First-principles data

r2SCAN+rVV10 gives P-3m1 BaMg2Bi2(10-11) on Pnma Mg2SiO4(100) a separation work of 0.90 J/m², a shortest nearest-neighbor distance across the interface of 2.00 Å and an interface dipole potential step ΔV of 1.28 eV.
r2SCAN+rVV10 gives lead (001) on a beryllium aluminate (101) substrate (remark: this method failed a lab check: a work of adhesion's change between two substrates) an ideal work of separation (W_sep) of 0.53 J/m², a work of adhesion Wad (at most 2γ_metal) of 0.53 J/m² and an angle of contact of 82 °.
r2SCAN+rVV10 predicts that C2/m Hf2Te(001) on Fm-3m NdSe(100) has a separation work of 0.95 J/m², a shortest nearest-neighbor distance across the interface of 2.93 Å and a CPD of 0.97 eV.
r2SCAN+rVV10 gives rhombohedral RbHoSe₂ (101̄1)/tetragonal silver gallium sulfide (110) a separation work of 0.44 J/m², a shortest nearest-neighbor distance across the interface of 2.43 Å and an interface dipole potential step ΔV of -1.99 eV.